Calculated properties

HSE12s gives orthorhombic GeNi [Pnma] (-3% biaxial strain in the (001) plane) (remark: doubtful) a strain energy of 21.53 meV atom⁻¹.

PET-MAD-S 1.6 (machine-learned potential) predicts that cubic Co3V [Pm-3m] (+3% biaxial strain in the (111) plane, other dimensions held) has a strain energy of 32.80 meV atom⁻¹ and an average in-plane stress (tensile positive) of 15.56 GPa.

LDA predicts that tetragonal ordered In0.5Al0.5P [P-4m2] (+1.5% biaxial strain in the (110) plane, other dimensions held) has a strain energy of 5.027 meV atom⁻¹ and an average in-plane stress (tensile positive) of 2.521 GPa.

r²SCAN gives tetragonal O3PbTi (-2% uniaxial strain along [100]) a strain energy of 2.138 meV atom⁻¹ and a uniaxial tensile stress (negative in compression) of -2.536 GPa.

SCAN+rVV10 predicts that ZrTe5 [Cmcm] (-3% biaxial strain in the (001) plane) has a strain energy of 11.19 meV atom⁻¹ and an average in-plane stress (tensile positive) of -1.827 GPa.

r²SCAN gives orthorhombic InN4Sc2Y [Pmmm] (+1.5% biaxial strain in the (010) plane) a strain energy of 6.107 meV atom⁻¹ and an average in-plane stress (tensile positive) of 5.295 GPa.

HSE gives tetragonal ordered In2As0.5P0.5Bi [I-4] (-0.75% biaxial strain in the (001) plane) a strain energy of 1.066 meV atom⁻¹ and an average in-plane stress (tensile positive) of -0.586 GPa.

r²SCAN+D3(BJ) gives monoclinic BiS4Sb3Te2 [Cm] (+2% uniaxial strain along [010]) a strain energy of 2.486 meV atom⁻¹ and a uniaxial tensile stress (negative in compression) of 1.420 GPa.